crystal  space group  theory  result
Sr6ScCrB6O18  R-3, rhombohedral  r²SCAN+U  slope of E_g versus pressure 14.6 meV/GPa; calculated derivative of the band gap with respect to ln V -1.39 eV; calculated logarithmic volume derivative of the minimum direct bandgap -1.21 eV; log-log slope of magnetic moment versus volume 0.07; bulk modulus 95.2 GPa
NbO2  P21/c, monoclinic  DFT-r2SCAN  elastic constant C44 83.6 GPa; elastic constant C55 137 GPa; elastic constant C66 77.7 GPa; elastic constant C15 16.2 GPa; elastic constant C25 29.1 GPa; elastic constant C35 38.6 GPa